Computed values

Y₂Co₅B₂ (space group Cmcm); r2SCAN meta-GGA; closest Co–B contact distance: 2.00 angstrom; nearest-neighbour Co–Co distance: 2.48 angstrom; closest Y–Co contact distance: 2.85 angstrom
K₂NiH₆ (space group Fm3̄m); r2SCAN meta-GGA; closest Ni–H contact distance: 1.50 angstrom; closest K–H contact distance: 2.84 angstrom
YZnCl₅ (space group C2/c); r2SCAN+rVV10; closest Zn–Cl contact distance: 2.28 angstrom; closest Y–Cl contact distance: 2.63 angstrom
Y₃C (space group R3̄m); r2SCAN meta-GGA; closest Y–C contact distance: 2.48 angstrom; nearest-neighbour Y–Y distance: 3.41 angstrom
Cs₃Ca₂I₂Cl₅ (space group I4/mmm); r2SCAN+rVV10; closest Ca–Cl contact distance: 2.69 angstrom; closest Ca–I contact distance: 3.11 angstrom; closest Cs–Cl contact distance: 3.68 angstrom
La3Cu2B2N3 (space group I4/mmm); r2SCAN meta-GGA; closest B–N contact distance: 1.43 angstrom; closest Cu–B contact distance: 2.27 angstrom; closest La–N contact distance: 2.55 angstrom
Cu₂MoO₄ (space group Fd3̄m); r2SCAN meta-GGA; closest Mo–O contact distance: 1.81 angstrom; closest Cu–O contact distance: 2.17 angstrom
C₁₄H₁₀IN (space group Cc); r2SCAN+rVV10; closest C–H contact distance: 1.08 angstrom; nearest-neighbour C–C distance: 1.37 angstrom; closest C–N contact distance: 1.39 angstrom; closest C–I contact distance: 2.07 angstrom
NiCu₅Al₆ (space group Cmmm); r2SCAN meta-GGA; closest Ni–Al contact distance: 2.50 angstrom; closest Cu–Al contact distance: 2.53 angstrom
Sc₆BTe₅ (space group C2/m); r2SCAN meta-GGA; closest Sc–B contact distance: 2.40 angstrom; closest Sc–Te contact distance: 2.91 angstrom
Na₂ScBr₅ (space group Cmcm); r2SCAN+rVV10; closest Sc–Br contact distance: 2.55 angstrom; closest Na–Br contact distance: 2.83 angstrom
Zr2SnSiTe2 (space group P-4m2); r2SCAN meta-GGA; closest Sn–Si contact distance: 2.79 angstrom; closest Zr–Sn contact distance: 2.97 angstrom; closest Zr–Te contact distance: 3.00 angstrom